compound; space group; theory; result
C2H8N2O3Pt; P212121; r2SCAN+rVV10; "carbon 2p occupation number per atom 2.1; carbon 2p band centre (filled states only, valence band top at zero) -6.41 eV; oxygen 2p occupation number per atom 4.7; oxygen 2p band centre (filled states only, valence band top at zero) -4.29 eV"
hexagonal Y3Rh9Sn3Si2; P-62m, hexagonal; r2SCAN meta-GGA; "yttrium 4d occupation number per atom 2.0; normalized first moment of the occupied Y 4d projected density of states about EF -3.01 eV; rhodium 4d occupation number per atom 8.4; normalized first moment of the occupied Rh 4d projected density of states about EF -2.84 eV; tin 5s occupation number per atom 1.3; normalized first moment of the occupied Sn 5s projected density of states about EF -8.56 eV"
monoclinic AgNpI6; C2/m, monoclinic; r2SCAN+rVV10; "silver 4d occupation number per atom 9.7; normalized first moment of the occupied Ag 4d projected density of states about EF -3.83 eV; neptunium 6d occupation number per atom 2.3; neptunium 5f occupation number per atom 4.0; normalized first moment of the occupied Np 5f projected density of states about EF -1.04 eV; iodine 5p occupation number per atom 5.2"
orthorhombic Ti3SnO8; Immm, orthorhombic; r2SCAN meta-GGA; "titanium 3d occupation number per atom 1.9; titanium 3d band centre (filled states only, valence band top at zero) -3.56 eV; tin 5s occupation number per atom 0.6; tin 5s band centre (filled states only, valence band top at zero) -6.83 eV; tin 5p occupation number per atom 0.8; tin 5p band centre (filled states only, valence band top at zero) -4.44 eV"
FeNbMoO6; P42nm; r2SCAN+U; "iron 3d occupation number per atom 6.1; iron 3d band centre (filled states only, valence band top at zero) -3.34 eV; niobium 4d occupation number per atom 2.5; niobium 4d band centre (filled states only, valence band top at zero) -5.34 eV; molybdenum 4d occupation number per atom 3.5; molybdenum 4d band centre (filled states only, valence band top at zero) -4.96 eV"
rhombohedral Mg2In3VS8; R-3m, rhombohedral; r2SCAN meta-GGA; "indium 5s occupation number per atom 0.9; indium 5s band centre (filled states only, valence band top at zero) -6.34 eV; indium 5p occupation number per atom 1.6; vanadium 3d occupation number per atom 3.5; vanadium 3d band centre (filled states only, valence band top at zero) -1.54 eV; sulfur 3p occupation number per atom 4.9"
ScAuAs2; P4/nmm; r2SCAN meta-GGA; "arsenic 4p occupation number per atom 3.7; normalized first moment of the occupied As 4p projected density of states about EF -3.23 eV"
monoclinic C8H8CoN4O2S2; P2_1/c, monoclinic; r2SCAN+rVV10; "cobalt 3d occupation number per atom 7.3; cobalt 3d band centre (filled states only, valence band top at zero) -2.13 eV; carbon 2p occupation number per atom 2.6; carbon 2p band centre (filled states only, valence band top at zero) -5.85 eV; oxygen 2p occupation number per atom 4.6; oxygen 2p band centre (filled states only, valence band top at zero) -4.22 eV"
CaYGa6; Pmm2; r2SCAN meta-GGA; "yttrium 4d occupation number per atom 2.2; normalized first moment of the occupied Y 4d projected density of states about EF -2.34 eV; gallium 4s occupation number per atom 1.1; normalized first moment of the occupied Ga 4s projected density of states about EF -6.16 eV; gallium 4p occupation number per atom 2.1; normalized first moment of the occupied Ga 4p projected density of states about EF -3.58 eV"
orthorhombic K5InO4; Pmmn, orthorhombic; r2SCAN meta-GGA; "potassium 3p occupation number per atom 6.0; potassium 3p band centre (filled states only, valence band top at zero) -12.74 eV; indium 5s occupation number per atom 0.8; indium 5s band centre (filled states only, valence band top at zero) -5.04 eV; indium 5p occupation number per atom 0.9; indium 5p band centre (filled states only, valence band top at zero) -1.40 eV"
tetragonal Nb4RhPt3; P4/mmm, tetragonal; r2SCAN meta-GGA; "niobium 4d occupation number per atom 4.2; normalized first moment of the occupied Nb 4d projected density of states about EF -2.51 eV; rhodium 4d occupation number per atom 8.2; normalized first moment of the occupied Rh 4d projected density of states about EF -3.00 eV; platinum 5d occupation number per atom 8.8; normalized first moment of the occupied Pt 5d projected density of states about EF -4.17 eV"
orthorhombic V12MoAl3; Pmmm, orthorhombic; r2SCAN meta-GGA; "vanadium 3d occupation number per atom 4.0; normalized first moment of the occupied V 3d projected density of states about EF -1.44 eV; molybdenum 4d occupation number per atom 5.5; normalized first moment of the occupied Mo 4d projected density of states about EF -2.28 eV; aluminum 3p occupation number per atom 2.6; normalized first moment of the occupied Al 3p projected density of states about EF -2.63 eV"
monoclinic Zn(NO3)2·2H2O; P2_1/c, monoclinic; r2SCAN+rVV10; "oxygen 2p occupation number per atom 4.7; oxygen 2p band centre (filled states only, valence band top at zero) -3.58 eV"
tetragonal Sr2Pd3CuSn4; P-4m2, tetragonal; r2SCAN meta-GGA; "tin 5p occupation number per atom 3.0; normalized first moment of the occupied Sn 5p projected density of states about EF -2.71 eV"
orthorhombic YScB4; Immm, orthorhombic; r2SCAN meta-GGA; "yttrium 4d occupation number per atom 2.1; normalized first moment of the occupied Y 4d projected density of states about EF -3.23 eV; scandium 3d occupation number per atom 1.7; normalized first moment of the occupied Sc 3d projected density of states about EF -2.22 eV; boron 2p occupation number per atom 2.5; normalized first moment of the occupied B 2p projected density of states about EF -3.25 eV"
tetragonal PdPtCu; I4mm, tetragonal; r2SCAN meta-GGA; "palladium 4d occupation number per atom 9.3; normalized first moment of the occupied Pd 4d projected density of states about EF -2.59 eV; platinum 5d occupation number per atom 9.1; normalized first moment of the occupied Pt 5d projected density of states about EF -2.99 eV; copper 3d occupation number per atom 9.7; normalized first moment of the occupied Cu 3d projected density of states about EF -2.22 eV"
tetragonal Ca2Ni3RuAs4; P-4m2, tetragonal; r2SCAN meta-GGA; "nickel 3d occupation number per atom 8.9; normalized first moment of the occupied Ni 3d projected density of states about EF -2.26 eV; ruthenium 4d occupation number per atom 7.5; normalized first moment of the occupied Ru 4d projected density of states about EF -2.58 eV; arsenic 4s occupation number per atom 1.7; normalized first moment of the occupied As 4s projected density of states about EF -11.91 eV"
monoclinic ordered Ga0.625Al0.375; C2/m, monoclinic; r2SCAN meta-GGA; "gallium 4s occupation number per atom 1.2; normalized first moment of the occupied Ga 4s projected density of states about EF -5.47 eV; gallium 4p occupation number per atom 1.9; normalized first moment of the occupied Ga 4p projected density of states about EF -4.54 eV; aluminum 3p occupation number per atom 1.8; normalized first moment of the occupied Al 3p projected density of states about EF -4.86 eV"
trigonal BaCaSnCl6; P-31c, trigonal; r2SCAN+rVV10; "barium 5p occupation number per atom 6.0; barium 5p band centre (filled states only, valence band top at zero) -11.76 eV; tin 5s occupation number per atom 2.0; tin 5s band centre (filled states only, valence band top at zero) -4.22 eV; tin 5p occupation number per atom 1.3; chlorine 3p occupation number per atom 5.7"
KMnF3; I4/mcm; r2SCAN+U; "potassium 3p occupation number per atom 6.0; potassium 3p band centre (filled states only, valence band top at zero) -12.39 eV; manganese 3d occupation number per atom 5.2; manganese 3d band centre (filled states only, valence band top at zero) -1.56 eV; fluorine 2p occupation number per atom 5.8; fluorine 2p band centre (filled states only, valence band top at zero) -4.11 eV"
tetragonal CsTaN2; I-42d, tetragonal; r2SCAN meta-GGA; "cesium 5p occupation number per atom 5.9; cesium 5p band centre (filled states only, valence band top at zero) -8.69 eV; tantalum 5d occupation number per atom 2.8; tantalum 5d band centre (filled states only, valence band top at zero) -3.12 eV; nitrogen 2p occupation number per atom 4.2; nitrogen 2p band centre (filled states only, valence band top at zero) -2.28 eV"
triclinic C22H24N4NiO8; P-1, triclinic; r2SCAN+rVV10; "carbon 2p occupation number per atom 2.7; carbon 2p band centre (filled states only, valence band top at zero) -5.25 eV; oxygen 2p occupation number per atom 4.9; oxygen 2p band centre (filled states only, valence band top at zero) -4.44 eV"
scheelite-type NH4ReO4; -; r2SCAN+rVV10; "oxygen 2p occupation number per atom 4.7; oxygen 2p band centre (filled states only, valence band top at zero) -1.63 eV"
tetragonal Ta2WCr; P4/mmm, tetragonal; r2SCAN meta-GGA; "tantalum 5d occupation number per atom 4.0; normalized first moment of the occupied Ta 5d projected density of states about EF -2.16 eV; tungsten 5d occupation number per atom 5.0; normalized first moment of the occupied W 5d projected density of states about EF -2.15 eV; chromium 3d occupation number per atom 5.2; normalized first moment of the occupied Cr 3d projected density of states about EF -1.46 eV"
Y4In5S13; Pbam; r2SCAN meta-GGA; "yttrium 4d occupation number per atom 1.7; indium 5s occupation number per atom 1.0; normalized first moment of the occupied In 5s projected density of states about EF -7.65 eV; indium 5p occupation number per atom 1.5; sulfur 3p occupation number per atom 4.7; normalized first moment of the occupied S 3p projected density of states about EF -4.18 eV"
triclinic Pt2AgAu4; P1, triclinic; r2SCAN meta-GGA; "platinum 5d occupation number per atom 9.2; normalized first moment of the occupied Pt 5d projected density of states about EF -2.60 eV; silver 4d occupation number per atom 9.8; normalized first moment of the occupied Ag 4d projected density of states about EF -4.46 eV; gold 5d occupation number per atom 9.7; normalized first moment of the occupied Au 5d projected density of states about EF -4.30 eV"
monoclinic Y2BC; C2/m, monoclinic; r2SCAN+rVV10; "yttrium 4d occupation number per atom 1.9; normalized first moment of the occupied Y 4d projected density of states about EF -2.27 eV; boron 2p occupation number per atom 2.5; carbon 2p occupation number per atom 3.3; normalized first moment of the occupied C 2p projected density of states about EF -3.39 eV"
tetragonal Mn3Ga; P4mm, tetragonal; r2SCAN meta-GGA; "manganese 3d occupation number per atom 5.7; normalized first moment of the occupied Mn 3d projected density of states about EF -2.72 eV; gallium 4s occupation number per atom 1.4; normalized first moment of the occupied Ga 4s projected density of states about EF -7.12 eV; gallium 4p occupation number per atom 2.9; normalized first moment of the occupied Ga 4p projected density of states about EF -3.26 eV"
tetragonal V5W4Al; P4/mmm, tetragonal; r2SCAN meta-GGA; "vanadium 3d occupation number per atom 3.9; normalized first moment of the occupied V 3d projected density of states about EF -1.73 eV; tungsten 5d occupation number per atom 5.0; normalized first moment of the occupied W 5d projected density of states about EF -2.26 eV; aluminum 3p occupation number per atom 2.5; normalized first moment of the occupied Al 3p projected density of states about EF -3.16 eV"
tetragonal Au3Zn; I4_1/acd, tetragonal; r2SCAN meta-GGA; "gold 5d occupation number per atom 9.8; normalized first moment of the occupied Au 5d projected density of states about EF -4.76 eV; zinc 3d occupation number per atom 10; normalized first moment of the occupied Zn 3d projected density of states about EF -7.78 eV"
trigonal RbNaGe2As2; P3m1, trigonal; r2SCAN+rVV10; "rubidium 4p occupation number per atom 6.0; rubidium 4p band centre (filled states only, valence band top at zero) -12.81 eV; germanium 4s occupation number per atom 1.6; germanium 4s band centre (filled states only, valence band top at zero) -8.11 eV; germanium 4p occupation number per atom 2.6; germanium 4p band centre (filled states only, valence band top at zero) -3.27 eV"
tetragonal BaSr2In2O6; I4mm, tetragonal; r2SCAN meta-GGA; "oxygen 2p occupation number per atom 5.2; oxygen 2p band centre (filled states only, valence band top at zero) -1.73 eV"